First-principles data

| compound | space group | theory | result |
|---|---|---|---|
| Ti2Ru3Al | Cmmm | SevenNet-l3i5 (machine-learned potential) | volume of the conventional unit cell 171.8 Å³; number of atoms in the cell 12 |
| diamond-cubic Ge | Fd-3m | GFN1-xTB (tight binding) | volume of the conventional unit cell 195.1 Å³; number of atoms in the cell 8 |
| intermetallic Zr₃TaNb₈ | R3m | DFT-HSE06 | volume of the conventional unit cell (hexagonal axes, Z = 3) 702.4 Å³ |
| rock-salt PbTe | Fm-3m | r2SCAN+rVV10 | volume of the conventional unit cell (8 atoms) 273.3 Å³; volume per atom 34.16 Å³ |
| intermetallic SmPt₂In₇ | I4/mmm | DFT-r2SCAN | volume of the conventional unit cell 462.0 Å³; number of formula units Z 2 |
| Cd2OTe | I-42d | SevenNet-l3i5 (machine-learned potential) | volume of the conventional unit cell (Z = 4) 395.6 Å³ |
| TlPo₂O₆ | Immm | DFT-r2SCAN | volume of the conventional unit cell (Z = 2) 236.3 Å³; volume per atom 13.13 Å³ |
| CsRbSrSn2S4 | Cm | DFT-r2SCAN | volume of the conventional unit cell (18 atoms) 569.3 Å³ |
| AgBC4N4 | P-43m | DFT (LDA) | volume of the conventional unit cell (Z = 1) 176.6 Å³ |
| cadmium nitride Cd₃N₂ | C2/m | HSEsol | volume of the conventional unit cell 438.3 Å³; number of formula units Z 6; volume per atom 14.61 Å³ |
| Sr3In5 | Cmcm | DFT-r2SCAN | volume of the conventional unit cell 1003 Å³; number of atoms in the cell 32 |
| Ca3Zn4Si4 | Immm | DFT-r2SCAN | volume of the conventional unit cell (Z = 2) 429.0 Å³ |
| B2 AuCd | Pm-3m | DFT-PBEsol | volume of the conventional unit cell 36.64 Å³; number of atoms in the cell 2 |
| lanthanum scandium oxide La₃ScO₆ | R3̄ | DFT-r2SCAN | volume of the conventional unit cell (hexagonal axes) 991.0 Å³; number of formula units Z 6; volume per atom 16.52 Å³ |
| CdCl2 | Pnnm | PET-OMat-S (machine-learned potential) | volume of the conventional unit cell (6 atoms) 156.8 Å³ |
| KNaSrCaI6 | R3 | DFT-PBEsol | volume of the conventional unit cell (hexagonal axes) 1271 Å³; number of formula units Z 3 |
| intermetallic Pt₂CuAl | P4/mmm | LAK | volume of the conventional unit cell 56.74 Å³; number of formula units Z 1 |
| lithium mercury aluminum telluride LiHg₂AlTe₄ | Pmn2₁ | r2SCAN+rVV10 | volume of the conventional unit cell (16 atoms) 515.0 Å³; volume per atom 32.19 Å³ |
| SrNi2(PO4)2·2H2O | C2/m | r2SCAN+U+rVV10 | volume of the conventional unit cell 357.6 Å³; number of atoms in the cell 38 |
| ordered Si₁.₅Ge₀.₅C | Cm | DFT-PBEsol | volume of the conventional unit cell (24 atoms) 315.5 Å³ |
| intermetallic Co₅Pt₂ | C2/m | PET-OMat-S (machine-learned potential) | volume of the conventional unit cell 172.7 Å³; number of formula units Z 2; volume per atom 12.34 Å³ |
| Ta3Au | P4/mmm | DFT-r2SCAN | volume of the conventional unit cell 71.18 Å³; number of atoms in the cell 4; volume per atom 17.80 Å³ |
| gold tin antimonide Au₃Sn₂Sb | C2/c | DFT-r2SCAN | volume of the conventional unit cell 607.0 Å³; number of formula units Z 4; volume per atom 25.29 Å³ |
| Ni2AuSn2 | P3m1 | mBEEF | volume of the conventional unit cell 82.85 Å³; number of formula units Z 1; volume per atom 16.57 Å³ |
| Nb4TiC2N3 | P-6m2 | MACE-MPA-0 (machine-learned potential) | volume of the conventional unit cell (Z = 1) 110.8 Å³ |
| Mo2SnPbO8 | P21 | GAM | volume of the conventional unit cell 442.6 Å³; number of atoms in the cell 24 |
| BeGa3SbTe4 | P1 | DFT-r2SCAN | volume of the conventional unit cell (Z = 1) 262.3 Å³ |
| copper mercury gallium sulfide CuHg₂GaS₄ | I4̄ | DFT-r2SCAN | volume of the conventional unit cell 351.7 Å³; number of formula units Z 2 |
| La₂OSe₂ | Ibam | DFT-r2SCAN | volume of the conventional unit cell (Z = 4) 490.0 Å³ |
| CdK₂RbCsAs₂ | R3m | MACE-MPA-0 (machine-learned potential) | volume of the conventional unit cell (hexagonal axes) 916.1 Å³; number of formula units Z 3 |
| intermetallic Fe₆CoPt | Amm2 | EAM (force field) | volume of the conventional unit cell (Z = 2) 183.9 Å³ |
| intermetallic CrRu₂ | Cm | DFT-r2SCAN | volume of the conventional unit cell 160.3 Å³; number of atoms in the cell 12 |